AlNb2TiC2 (P63/mmc, No. 194); hybrid DFT (HSE06); calculated band gap 0.00 eV